Simulation summary

formula	space group	theory	result
Co5Zn2GaSi2	P4mm	DFT (r2SCAN)	cell volume V (10 atoms) 110.5 Å³
ordered Hf0.5Zr0.5O2	P-4m2	SevenNet-l3i5 (machine-learned potential)	cell volume V (6 atoms) 69.07 Å³
cubic TaC	-	r2SCAN+rVV10	cell volume V 88.85 Å³; number of atoms in the cell 8; volume per atom 11.11 Å³
Cs2HoLuS4	P-3m1	r2SCAN+rVV10	cell volume V 221.6 Å³; number of formula units Z 1; volume per atom 27.70 Å³
BaSr4S5	R-3m	r2SCANh	cell volume V (hexagonal axes, 30 atoms) 856.5 Å³
Ta2NbRu3	Pmma	DFT (r2SCAN)	cell volume V (Z = 2) 188.9 Å³
Dion–Jacobson CsCa2Nb3O10	P4/mmm	DFT (r2SCAN)	cell volume V (Z = 1) 234.1 Å³
orthorhombic YNiO3 perovskite	-	DFT (PBEsol)	cell volume V (20 atoms) 206.2 Å³; volume per atom 10.31 Å³
LiBO2	Pna21	r2SCAN+rVV10	cell volume V (16 atoms) 113.9 Å³
RbKCaH4	I4mm	DFT (r2SCAN)	cell volume V 285.5 Å³; number of formula units Z 2
SrCu3O4	P4/mmm	DFT (r2SCAN)	cell volume V (8 atoms) 106.6 Å³
InOI	Pmmn	r2SCAN+rVV10	cell volume V (Z = 2) 144.8 Å³; volume per atom 24.13 Å³
(H3O)AsF6	P-1	r2SCAN+rVV10	cell volume V (22 atoms) 212.5 Å³; volume per atom 9.660 Å³
Sc2O2Se	I4/mmm	DFT (PBE)	cell volume V (10 atoms) 150.4 Å³; volume per atom 15.04 Å³
La4SiBiSe2	P2/m	r2SCAN+rVV10	cell volume V (8 atoms) 247.5 Å³
LaAgSeTe	R-3m	SevenNet-0+D3(BJ) (machine-learned potential)	cell volume V (hexagonal axes) 684.7 Å³; number of atoms in the cell 24; volume per atom 28.53 Å³